Computed values

| Formula | Space group | Theory | Result |
|---|---|---|---|
| HfZr2C2 | C2/c | r2SCAN | cell volume 309.6 Å³; number of atoms in the cell 20 |
| lithium germanide (Li9Ge4) | Cmcm, #63 | r2SCAN | cell volume (Z = 4) 805.0 Å³ |
| intermetallic Co2PdFe4 | I4mm, #107 | MACE-MPA-0 (machine-learned potential) | cell volume (Z = 2) 172.9 Å³ |
| tetragonal SiS2 | - | PBE+D3 | cell volume 264.6 Å³; number of formula units Z 4; volume per atom 22.05 Å³ |
| CuIn3P2Se2 | P-4m2 | r2SCAN | cell volume 201.4 Å³; number of formula units Z 1; volume per atom 25.18 Å³ |
| cesium copper selenide (CsCuSe) | Cmcm, #63 | r2SCAN | cell volume 491.3 Å³; number of formula units Z 4 |
| intermetallic Mg3RhCu2 | P-3m1, #164 | r2SCAN | cell volume 89.93 Å³; number of atoms in the cell 6 |
| antiperovskite Sr3SnO | Pm-3m, #221 | SOGGA11-X | cell volume 137.0 Å³; number of formula units Z 1 |
| spinel HgCr2S4 | - | optB88-vdW | cell volume (Z = 8) 1102 Å³ |
| intermetallic Rh4Co | I4/m, #87 | r2SCAN+rVV10 | cell volume 132.0 Å³; number of formula units Z 2; volume per atom 13.20 Å³ |
| scandium gold gallium germanide (Sc3AuGa3Ge2) | P-62m, #189 | MACE-MPA-0 (machine-learned potential) | cell volume (Z = 1) 164.1 Å³; volume per atom 18.23 Å³ |
| intermetallic Y5Pb3 | P63/mcm, #193 | vdW-DF-cx | cell volume (Z = 2) 455.7 Å³ |